Calculated properties

With r2SCAN, we obtain for rhombohedral Ta2Mn3Ni (R-3m) a maximum sphere-projected spin moment of 2.93 μB.

Calculations on orthorhombic Mn2NiGe2 (Pmc21) with r2SCAN yield a maximum sphere-projected spin moment of 3.19 μB, a mean spin splitting ⟨ΔEs⟩ of the filled bands (topmost 1 eV) of 0.048 eV, an avg. spin splitting (CBM to CBM + 1 eV) of 0.075 eV and a maximal spin polarization P of the charge current of 5 %.